CH5ClN6 (P21/c); r2SCAN+rVV10 shifted to the HSE06 gap; refractive index at 589 nm in a direction 23° from the a axis 1.65; index of refraction for b-polarized light (589 nm) 1.67; principal refractive index at 589 nm (axis inclined 59° to c) 1.78
monoclinic K2Cu2NpTe4 (C2/m); r2SCAN+rVV10 shifted to the HSE06 gap; refractive index at 589 nm in a direction 6° from the a axis 1.66; real part of the refractive index at 589 nm with the electric field 17° off the b axis 2.65; principal refractive index at 589 nm (axis inclined 27° to c) 2.76
monoclinic Ba5Zn2(BO3)4F2 (C2/c); r2SCAN shifted to the HSE06 gap; index of refraction for b-polarized light (589 nm) 1.72; principal refractive index at 589 nm (axis inclined 15° to c) 1.73; refractive index at 589 nm in a direction 31° from the a axis 1.74
Bi2In4S9 (P21/m); r2SCAN shifted to the HSE06 gap + spin-orbit coupling; RI at 589 nm (along c) 3.22; n(589 nm) for E ⊥ bc 3.32; index of refraction for b-polarized light (589 nm) 3.40